Crystal; Space group; Case; Method; Remark; Surface energy per unit area [J/m^2]
(110)-oriented B2AsP surface; P-4m2; terminated by half a layer of B over AsP; r2SCAN meta-GGA; -; 2.0
(010)-oriented imiterite HgAg2S2 surface; -; 15.7 Å thick layer; r2SCAN meta-GGA; -; 0.5
(100)-oriented Li3BP2O8 surface; C2/c; -; r2SCAN meta-GGA; -; 0.5
Al2C; P63/mmc; (10-10) surface, 13.5 Å film; rVV10; doubtful: it includes the strain energy of another functional's geometry; 1.2